Compound, Symmetry, Case, Theory, Remark, Result
orthorhombic Al₃N₂P, Imm2, +0.8% isotropic strain within the (001) plane, LDA, -, strain energy per atom 0.936 meV/atom; average of the two in-plane principal stresses (tension taken as positive) 1.490 GPa
H6O2ICl, R3m, "-3% biaxial strain in the (0001) plane, other dimensions held", PET-MAD-S 1.6+D3(BJ) (machine-learned potential), -, strain energy per atom 4.000 meV/atom; average of the two in-plane principal stresses (tension taken as positive) -1.668 GPa
zinc-blende cadmium selenide, -, "(110) biaxial strain, ε_∥ = +2.4%, ε_⊥ = 0", PET-OMAD-S (machine-learned potential), -, strain energy per atom 11.16 meV/atom; average of the two in-plane principal stresses (tension taken as positive) 2.513 GPa
monoclinic SnGe₅Se₁₂, C2, uniaxial [100] strain of -1%, PBEsol, -, strain energy per atom 0.243 meV/atom; uniaxial stress σ (positive in tension) -0.240 GPa
tetragonal FePd₂Ni, P4/mmm, +1% isotropic strain within the (001) plane, EAM (force field), -, strain energy per atom 0.862 meV/atom; average of the two in-plane principal stresses (tension taken as positive) 0.962 GPa
monoclinic Cd₂Hg₂Se₃Te, Pm, -0.75% isotropic strain within the (100) plane, PET-OMAD-S+D3(BJ) (machine-learned potential), -, strain energy per atom 0.820 meV/atom; average of the two in-plane principal stresses (tension taken as positive) -0.597 GPa
zinc-blende magnesium selenide, -, +1% isotropic strain within the (110) plane, PBEsol, -, strain energy per atom 1.183 meV/atom; average of the two in-plane principal stresses (tension taken as positive) 0.751 GPa
C54-titanium disilicide, -, uniaxial [100] strain of -1.2%, MACE-MPA-0 (machine-learned potential), -, strain energy per atom 1.488 meV/atom; uniaxial stress σ (positive in tension) -2.839 GPa
tetragonal Al₆PtCoRu₄, P4/mmm, "(001) biaxial strain, ε_∥ = +1%, ε_⊥ = 0", PET-OMat-S (machine-learned potential), -, strain energy per atom 3.436 meV/atom; average of the two in-plane principal stresses (tension taken as positive) 4.013 GPa
tetragonal tantalum tetratelluride, P4/mcc, uniaxial [001] strain of -0.8%, PBEsol, -, strain energy per atom 0.580 meV/atom; uniaxial stress σ (positive in tension) -0.789 GPa
orthorhombic copper(I) dicyanamide, Cmcm, +1% isotropic strain within the (001) plane, vdW-DF3-opt1, doubtful: it relaxed to a cell whose proportions differ from the given one's by over 8%, strain energy per atom -0.134 meV/atom; average of the two in-plane principal stresses (tension taken as positive) 0.306 GPa
cubic tin ditelluride, Pa-3, +1.5% isotropic strain within the (111) plane, HSE06, -, strain energy per atom 0.920 meV/atom; average of the two in-plane principal stresses (tension taken as positive) 0.296 GPa
In3Ga2P4Sb, Cm, +0.75% shear strain between [100] and [010], LDA, -, strain energy per atom 0.124 meV/atom; τ 0.219 GPa
orthorhombic Ru₂CuAg₃, Amm2, -0.75% isotropic strain within the (001) plane, CHGNet 0.3.0 (machine-learned potential), -, strain energy per atom 1.108 meV/atom; average of the two in-plane principal stresses (tension taken as positive) -1.474 GPa
alpha-quartz silica, P3₂21, -2% isotropic strain within the (0001) plane, Vashishta (force field), -, strain energy per atom 2.419 meV/atom; average of the two in-plane principal stresses (tension taken as positive) -1.583 GPa
rhombohedral BiAlScLiO₆, R3, uniaxial [1-100] strain of -3%, AM05, -, strain energy per atom 5.778 meV/atom; uniaxial stress σ (positive in tension) -5.526 GPa
RhNiCu3Al5, P4mm, +1% biaxial strain in the (100) plane, HSEsol, doubtful, strain energy per atom 0.425 meV/atom
AlBNP, Pmm2, -2% biaxial strain in the (010) plane, r2SCAN+D4, doubtful, strain energy per atom 7.198 meV/atom
MoSi2-type PdTi₂, -, uniaxial [001] strain of +1.5%, PET-OMat-S (machine-learned potential), -, strain energy per atom 0.823 meV/atom; uniaxial stress σ (positive in tension) 1.008 GPa
HgZn7S6Te2, P3m1, +3% biaxial strain in the (0001) plane, r²SCAN, -, strain energy per atom 15.19 meV/atom; average of the two in-plane principal stresses (tension taken as positive) 3.447 GPa
rhombohedral WIn₆O₁₂, R-3, -1.5% isotropic strain within the (0001) plane, PET-OMAD-S+D3(BJ) (machine-learned potential), -, strain energy per atom 4.660 meV/atom; average of the two in-plane principal stresses (tension taken as positive) -4.191 GPa
monoclinic Mo₂SSe₂Te, Pm, -1% isotropic strain within the (001) plane, SevenNet-l3i5+D3(BJ) (machine-learned potential), -, strain energy per atom 2.355 meV/atom; average of the two in-plane principal stresses (tension taken as positive) -1.889 GPa
trigonal AlSiP, P3m1, uniaxial [0001] strain of -1.5%, PBEsol, -, strain energy per atom 2.286 meV/atom; uniaxial stress σ (positive in tension) -2.380 GPa
monoclinic Co₄Ir, C2/m, uniaxial [100] strain of -2.4%, PBEsol, doubtful, strain energy per atom 8.181 meV/atom
tetragonal Fe₂CrCSn, P4/mmm, +2% isotropic strain within the (001) plane, rVV10, -, strain energy per atom 10.85 meV/atom; average of the two in-plane principal stresses (tension taken as positive) 7.102 GPa
trigonal Zr₂Sn₃SSe₉, P3m1, "+3% [11-20] uniaxial strain, lateral dimensions fixed", rev-vdW-DF2, -, strain energy per atom 6.958 meV/atom; uniaxial stress σ (positive in tension) 2.861 GPa
Na5NpO6, C2/m, +0.75% biaxial strain in the (100) plane, r2SCAN+D3(BJ)+SOC, -, strain energy per atom 0.591 meV/atom; average of the two in-plane principal stresses (tension taken as positive) 0.996 GPa
MoSTe, Cm, +1.5% uniaxial strain along [010], rVV10, -, strain energy per atom 2.066 meV/atom; uniaxial stress σ (positive in tension) 1.902 GPa
B2 PdMn, -, "(001) biaxial strain, ε_∥ = +2.4%, ε_⊥ = 0", WC, not the ground state; doubtful, strain energy per atom 13.70 meV/atom
rhombohedral strontium zinc oxide, R-3m, +1% isotropic strain within the (10-10) plane, r²SCAN, -, strain energy per atom 1.645 meV/atom; average of the two in-plane principal stresses (tension taken as positive) 1.400 GPa
cubic aluminum nitride, F-43m, +2.4% [001]/[110] shear strain, AM05, -, strain energy per atom 3.396 meV/atom; τ 4.325 GPa
MnNi5, P-62m, -0.75% biaxial strain in the (0001) plane, HSE06, doubtful, strain energy per atom 1.322 meV/atom; average of the two in-plane principal stresses (tension taken as positive) -2.498 GPa